Calculated properties

According to r2SCAN meta-GGA, EuPt2 in Fd-3m has a unit cell volume of 464.4 Å³ and a number of formula units Z of 8.
According to DFT (PBEsol), C40 TaSi2 in P6422 has a cell volume V (Z = 3) of 128.6 Å³.
According to r2SCAN meta-GGA, monoclinic Cs4RuO4 in C2/m, No. 12 has a unit cell volume of 443.7 Å³ and a number of atoms in the cell of 18.
At the r2SCAN meta-GGA level, hexagonal Li4CaAs2 in P6_3/mmc, No. 194 shows a unit cell volume of 252.7 Å³, a number of atoms in the cell of 14 and a volume per atom of 18.05 Å³.
At the r2SCAN meta-GGA level, trigonal Sr6Mg13Sb13 in P-3, No. 147 shows a unit cell volume of 1971 Å³, a number of formula units Z of 2 and a volume per atom of 30.79 Å³.
According to r2SCAN meta-GGA, triclinic NiTcSi14N32 in P-1, No. 2 has a volume of the unit cell of 359.5 Å³ and a number of atoms in the cell of 48.
According to r2SCAN meta-GGA, orthorhombic Y2WOs3Si4 in C222, No. 21 has a volume of the conventional unit cell (20 atoms) of 339.2 Å³.
According to DFT (PBE), CdMnTe2 in P3m1 (remark: not the ground state) has a volume of the unit cell (Z = 1) of 136.5 Å³.
At the r2SCAN meta-GGA level, monoclinic Rh16Ge15B in Pm, No. 6 shows a cell volume of 478.7 Å³ and a number of atoms in the cell of 32.
According to SevenNet-0 (machine-learned potential), hexagonal CsTaTe3 in P6_3/mmc, No. 194 has a unit cell volume (10 atoms) of 387.6 Å³.
According to GFN1-xTB (tight binding), B3As2N in Cmc21 has a cell volume of 248.6 Å³ and a number of formula units Z of 4.
According to r2SCAN meta-GGA, orthorhombic GaB4P4Sb in Imm2, No. 44 has a cell volume V of 288.0 Å³ and a number of atoms in the cell of 20.
According to r2SCAN meta-GGA, orthorhombic LaCo2Cu3 in Cmmm, No. 65 has a cell volume (12 atoms) of 181.0 Å³ and a volume per atom of 15.08 Å³.
According to DFT (PBEsol), tetragonal MgGeP2 in I-42d, No. 122 has a unit-cell volume of 350.7 Å³ and a number of formula units Z of 4.
According to PET-OMat-S+D3(BJ) (machine-learned potential), tetragonal Zn2SSe in P-4m2, No. 115 has a cell volume V of 84.07 Å³ and a number of formula units Z of 1.
According to r2SCAN+rVV10, orthorhombic PuICl2 in Cmcm, No. 63 has a cell volume (16 atoms) of 435.2 Å³ and a volume per atom of 27.20 Å³.
According to r2SCAN meta-GGA, triclinic Bi4V2O11 in P1, No. 1 has a unit cell volume (Z = 1) of 298.5 Å³.
At the DFT (PBE) level, monoclinic LaB3O6 in P2_1, No. 4 shows a unit-cell volume (20 atoms) of 182.0 Å³.
At the DFT-LDA level, orthorhombic Cu2ZnTiS2Se2 in Fmm2, No. 42 shows a unit cell volume of 619.1 Å³ and a number of formula units Z of 4.
At the SevenNet-l3i5 (machine-learned potential) level, rhombohedral LuTiB2O6 in R-3, No. 148 shows a unit cell volume (hexagonal axes) of 313.5 Å³ and a number of atoms in the cell of 30.
At the GFN1-xTB (tight binding) level, zinc-blende AlP in F-43m, No. 216 shows a unit cell volume of 171.9 Å³, a number of atoms in the cell of 8 and a volume per atom of 21.49 Å³.
At the DFT (PBE) level, rhombohedral Na2LuIO6 in R3, No. 146 shows a unit-cell volume (hexagonal axes) of 420.6 Å³, a number of formula units Z of 3 and a volume per atom of 14.02 Å³.
According to r2SCAN meta-GGA, Ca2Fe2SbO8 in C2 has a volume of the unit cell of 326.0 Å³ and a number of formula units Z of 2.
According to DFT (PBEsol), layered LiMoO2 in R-3m has a unit-cell volume (hexagonal axes) of 105.6 Å³ and a number of formula units Z of 3.